Simulation summary

| crystal | symmetry | method | remark | result |
|---|---|---|---|---|
| BaNi2F6 | P-31m | r2SCAN+U | the magnetic order is undecided | highest magnetic moment on any atom 1.75 μ_B; saturation magnetic polarisation J_s 0.34 T; energy of the lowest non-ferromagnetic order relative to the ferromagnetic state 0.0 meV per magnetic atom |
| tetragonal NbZn₂Si | #123 | SevenNet-l3i5 (machine-learned potential) | doubtful: it relaxed to a cell whose proportions differ from the given one's by over 8% | lowest Γ-point phonon frequency excluding acoustic modes (imaginary reported as negative) 137.8 cm^-1 |